With PBE, we obtain for ordered SnS0.8Se0.2 (Immm) a unit-cell volume (20 atoms) of 511.3 Å³.

Calculations on AlHgAgF6 (P-31c) with r²SCAN yield a unit-cell volume of 251.5 Å³ and a number of atoms in the cell of 18.

With r2SCAN+SOC, we obtain for GaCuBeS3 (Cm) a unit-cell volume of 205.3 Å³ and a number of formula units Z of 2.

Calculations on AlYB2O6 (R-3) with WC yield a unit-cell volume (hexagonal axes) of 290.8 Å³, a number of formula units Z of 3 and a volume per atom of 9.695 Å³.

Calculations on Be2Ru (P63/mmc) with r²SCAN yield a unit-cell volume of 113.5 Å³ and a number of atoms in the cell of 12.

Calculations on SnTe2 (P-3m1) with r2SCAN+D3(BJ) yield a unit-cell volume (3 atoms) of 92.02 Å³.

Calculations on WC-type RuB with PET-OMAD-S (machine-learned potential) yield a unit-cell volume (Z = 1) of 19.80 Å³ and a volume per atom of 9.901 Å³.

Calculations on K2VF5·H2O (C2/c) with r2SCAN+U yield a unit-cell volume of 596.6 Å³ and a number of formula units Z of 4.

Calculations on RhZr3O (Cmcm) with HSE06 yield a unit-cell volume (20 atoms) of 332.2 Å³.

With r²SCAN, we obtain for Ir3CoLa2B4C2 (P42/mcm) a unit-cell volume of 306.4 Å³ and a number of atoms in the cell of 24.

Calculations on NiPd2Zn3 (P4/mmm) with PBEsol yield a unit-cell volume (6 atoms) of 77.82 Å³.

With PBEsol, we obtain for pyrite-type ZnSe2 a unit-cell volume (Z = 4) of 242.2 Å³.

Calculations on BiNiAu6 (P4/mmm) with r²SCAN yield a unit-cell volume of 145.5 Å³ and a number of formula units Z of 1.

Calculations on BiPd6Sc (P4/mmm) with SevenNet-l3i5 (machine-learned potential) yield a unit-cell volume of 136.1 Å³ and a number of formula units Z of 1.

Calculations on SnAgPdSb (P3m1) with PBEsol yield a unit-cell volume (4 atoms) of 85.64 Å³ and a volume per atom of 21.41 Å³.

With PBEsol, we obtain for CuBTe2 (I-42d) a unit-cell volume of 338.7 Å³ and a number of formula units Z of 4.

Calculations on alpha-Zr2N2S with PBE yield a unit-cell volume (Z = 1) of 73.00 Å³.

Calculations on Ti2MoC2Si (P-6m2) with AM05 yield a unit-cell volume (Z = 2) of 139.2 Å³.

With r²SCAN, we obtain for PdCa3As4 (Immm) a unit-cell volume of 387.2 Å³, a number of atoms in the cell of 16 and a volume per atom of 24.20 Å³.

With r²SCAN, we obtain for KGeSb (P63mc) a unit-cell volume (Z = 2) of 192.7 Å³.

With r²SCAN, we obtain for Cu6LaBa2 (P6/mmm) a unit-cell volume of 207.9 Å³ and a number of atoms in the cell of 9.

Calculations on SnZnO3 (Cm) with rigid-ion Morse (force field) (remark: doubtful: it relaxed to a cell whose proportions differ from the given one's by over 8%) yield a unit-cell volume of 244.2 Å³ and a number of atoms in the cell of 20.

Calculations on KAu4Ga4 (P42/nmc) with r2SCAN+rVV10 yield a unit-cell volume (18 atoms) of 365.0 Å³.

With PBE, we obtain for InNi4Sb (P-6m2) a unit-cell volume of 84.54 Å³, a number of formula units Z of 1 and a volume per atom of 14.09 Å³.